Calculated properties

Compound & Space group & Functional & Modulus of rigidity (G) [GPa] & Young's modulus of elasticity [GPa] & Negative ratio of transverse to axial strain & Density [g/cm³] & Incompressibility K [GPa] & Universal anisotropy index A^U \\
\hline
Tm2Co2Al & Immm & r2SCAN meta-GGA & 36.5 & 96.7 & 0.33 & 9.00 & 90.8 & 0.55 \\
Cu6TiMoSe8 & P-42m & r2SCAN meta-GGA & 23.9 & 59.4 & 0.24 & 5.48 & 38.7 & 0.23 \\